Simulation summary

Br$_2$FSeSr$_2$ (Ibam, #72) was studied in r2SCAN+rVV10, where its spin polarisation of the current equals -6 %.